CuO (space group P2₁/c, No. 14) | r²SCAN+U+rVV10 | conventional cell volume (Z = 20): 408.0 Å³ | volume per atom: 10.20 Å³
Ni₂SrTeO₆ (space group R3, No. 146) | r²SCAN+U | conventional cell volume (hexagonal axes, 30 atoms): 349.8 Å³
brownmillerite Co₂Sr₂O₅ (space group Ima2, No. 46) | MS2 | conventional cell volume (36 atoms): 467.3 Å³
LaAc2GaN3 (space group P21) | DFT (r2SCAN) | conventional cell volume (Z = 4): 560.6 Å³
AuPd₂Lu (space group C2/m, No. 12) | HSE12s | conventional cell volume (Z = 2): 138.9 Å³ | volume per atom: 17.37 Å³
SrBaF₂Cl₂ (space group R3̄m, No. 166) | DFT (PBE) | conventional cell volume (hexagonal axes): 478.7 Å³ | number of formula units Z: 3 | volume per atom: 26.60 Å³
Ag₃Te (space group Pm3̄m, No. 221) | optB86b-vdW | conventional cell volume (Z = 1): 79.13 Å³ | volume per atom: 19.78 Å³
CdMgCa₂S₄ (space group P4/mmm, No. 123) | r²SCAN+rVV10 | conventional cell volume: 167.6 Å³ | number of atoms in the cell: 8
AlGaP₂ (space group R3m, No. 160) | DFT (PBEsol) | conventional cell volume (hexagonal axes, 12 atoms): 243.5 Å³
Cu₂YSi₂ (space group I4/mmm, No. 139) | DFT (r2SCAN) | conventional cell volume: 155.8 Å³ | number of formula units Z: 2
FeGa₃N₄ (space group P4̄3m, No. 215) | DFT (PBEsol) (remark: not the ground state) | conventional cell volume: 91.27 Å³ | number of atoms in the cell: 8 | volume per atom: 11.41 Å³
Cu4OI2 (space group Cmme) | r²SCAN+rVV10 | conventional cell volume: 587.4 Å³ | number of atoms in the cell: 28
Zn₄Ca₄Si₃Ge (space group Imm2, No. 44) | DFT (PBEsol) | conventional cell volume (24 atoms): 492.3 Å³
Ag₃Ti₄ (space group I4/mmm, No. 139) | MACE-MPA-0 (machine-learned potential) | conventional cell volume: 244.0 Å³ | number of atoms in the cell: 14
Ga₂LuYTe₆ (space group Cm, No. 8) | HSE06+D3(BJ) | conventional cell volume (20 atoms): 631.5 Å³
ZnAuCuGeS₄ (space group I4̄, No. 82) | DFT (LDA) | conventional cell volume: 305.2 Å³ | number of formula units Z: 2